Calculated properties

At the r2SCAN level, Pd3Ga (#63) shows a real part of the dielectric function at 633 nm of -7.7 and an ε″(633 nm) of 18.
At the HSE12s level, InGa2Al2P5 (I-4m2) shows a calculated min. direct gap of 2.061 eV.
According to r2SCAN, Y3Co2Al3 (#62) has a minimum cobalt–aluminum bond distance d_min of 2.43 angstrom and a minimum yttrium–cobalt bond distance d_min of 2.85 angstrom.
At the TASK level, Li2ZrBr6 (#162) shows a hole effective mass mh* harmonically averaged over directions of 1.165 m_0.
At the rVV10 level, C8H5ClN4 (#2) (+1% isotropic strain within the (001) plane) (remark: doubtful) shows a conduction-band effective mass of 2.21 m_0.
According to r2SCAN, Pd6Ag5Zn (#71) has a r2SCAN resistivity of a square wire of width 8 nm at 300 K, including any spin-orbit correction of 21.7 uOhm cm, a Drude scattering time τ at 300 K of 58.2 fs, a r2SCAN Ziman electron-phonon resistivity at 77 K, SOC-corrected where applicable of 0.50 uOhm cm, a ħω_p (r²SCAN) of 5.65 eV, a r2SCAN phonon-limited temperature coefficient of resistivity α at 300 K with any correction for spin-orbit coupling of 0.350 % per K and a resistivity anisotropy ρ_max/ρ_min (r2SCAN, with any spin-orbit correction) of 1.07.
At the r2SCAN level, HfAu4Ga (#65) shows a 4p orbital population per Ga atom (occupied states) of 2.5 and a centre of gravity of the occupied Ga 4p states with respect to the Fermi energy of -4.57 eV.
According to r2SCAN+U, BaNiF5 (Immm) has an n-type DOS effective mass of 18 m_0, a conduction band effective density of states Nc at 300 K of 1.9e+21 cm^-3, a spacing of the two lowest conduction bands in the spin channel of the CBM of 1.44 eV, a hole effective mass of 2.1 m_0, a hole density-of-states effective mass of 10 m_0 and an effective valence band density of states (300 K) of 8.2e+20 cm^-3.
At the HSE06 level, Ba4N2HBr (#166) shows a V/N of 27 Å^3/atom.
According to mBEEF, ordered Rb1.25K0.75S (#6) has a hole effective mass mh* harmonically averaged over directions of 2.252 m_0.
At the HSE06 level, ordered Ga0.75Al0.25P0.25As0.75(11-20) (#156) (5.9 Å thin film) shows a calculated band gap of 1.6 eV.
According to r2SCAN+rVV10 with HSE06 band edges, the As(Ga) defect in ordered In0.5Ga0.5As (#122) (in the growth limit that most favours this defect) (remark: further charges may be stable) has a formation energy (charge +2, Fermi level at VBM) of 0.45 eV, a formation energy (charge +1, Fermi level at VBM) of 0.80 eV and a formation energy (charge 0, Fermi level at VBM) of 1.54 eV.
According to r2SCAN with HSE06 band edges, the La(Ca) defect in langasite-type Ca3Al3NbSi2O14 (in the growth limit that most favours this defect) (remark: further charges may be stable) has a defect formation energy at mid-gap of -1.05 eV.
At the r2SCAN+U level, Tutton salt Rb2Ni(SeO4)2·6H2O shows a Ni magnetic moment of 1.74 μ_B.
Measurements on Zn2SiO4 (R-3) find a formation enthalpy of -1636.7 kJ/mol (298 K). At the RPBE level, zinc orthosilicate (Zn2SiO4) (#148) shows a formation enthalpy of -1.9 eV per atom.
According to HSE06, Ti2NiZn5 (#139) (remark: doubtful: it includes the strain energy of another functional's geometry) has a formation enthalpy of -0.2 eV per atom.